Calculated properties

## YSiBO5 (space group P31)
DFT (r2SCAN) results
rms displacement along one axis at 0 K (Y): 0.036 Å
rms displacement along one axis at 0 K (Si): 0.039 Å
rms displacement along one axis at 0 K (B): 0.049 Å
rms displacement along one axis at 0 K (O): 0.054 Å

## La2Ag3Au4 (space group Fmmm)
DFT (r2SCAN) results
width of hyperbolic range: 0.00 eV
mean interband ε2 from 800 to 2500 nm: 37

## C14H15NO3 (space group P21)
r2SCAN+rVV10 results
bulk over shear modulus: 2.65
longitudinal sound speed: 3.58 km/s
transverse sound speed: 1.79 km/s
mean sound speed: 2.01 km/s
Debye temperature: 287 K
minimum lattice thermal conductivity: 0.92 W/(m K)

## TlCdBiCl6 (space group P312)
DFT (r2SCAN) results
density: 4.215 g/cm³
mean distance to the nearest neighbour: 2.719 Å
lattice constant a: 6.976 Å
lattice constant c: 6.904 Å
mean distance from the Bi site to its 6 nearest neighbours: 2.729 Å

## CsTh2(PO4)3 (space group C2/c)
r2SCAN shifted to the HSE06 gap results
onset of direct absorption at 1 per μm: 7.05 eV
calculated onset above band gap: 0.15 eV
onset of direct absorption at 10 per μm: 7.32 eV
direct absorption at 589 nm: 0.00 per μm
efficiency of an ideal solar cell 0.5 μm thick by direct absorption: 0.0 %

## CsGeSb (space group P3m1)
SCAN results
energy of formation: -0.29 eV/atom

## Ca2FeTa2O8 (space group C2/c)
r2SCAN+U results
field gradient Vzz (Ca): 4.19 ×10²¹ V/m²
field gradient's asymmetry (Ca): 0.87
quadrupole coupling size (Ca): 4.13 MHz
highest NQR line (Ca): 0.813 MHz
field gradient Vzz (Fe): 12.3 ×10²¹ V/m²
field gradient's asymmetry (Fe): 0.18

## Y2CH2 (space group P-3m1)
DFT (r2SCAN) results
bulk modulus: 99 GPa

## In4P2NSb (space group P3m1)
DFT-LDA results
remark: without LO-TO splitting
top optical phonon: 517 cm-1

## C4H6ClN3Zn (space group P2_1/c)
r2SCAN+rVV10 results
nearest neighbours (C–H): 1.09 Å
nearest neighbours (C–N): 1.32 Å
nearest neighbours (Zn–N): 2.00 Å
nearest neighbours (Zn–Cl): 2.21 Å

## Hf3Rh2CuZn3 (space group P-62m)
DFT (r2SCAN) results
volume: 16.2 Å³/atom

## MgB4 (space group Pnma), (100) surface
r2SCAN+rVV10 results
surface energy: 2.11 J/m2